Calculated properties

Compound	Symmetry	Method	Remark	C_dl (RPBE) [μF/cm²]	Potential of zero charge (RPBE) [V]
BiIn₃Te₂	I4/mmm	RPBE	on (110)	14.4	-0.54